Simulation summary

According to r²SCAN+rVV10, K2NpPu2S6 (C2/m) has a me* of 6.80 m_e.
According to HSE, a (11-20)-oriented surface of cadmium(II) sulfide (R3m) (slab thickness = 10.3 Å) has a surface IP of 6.60 eV. When CdS (P63mc) is measured, the surface ionisation energy is 7.21 eV.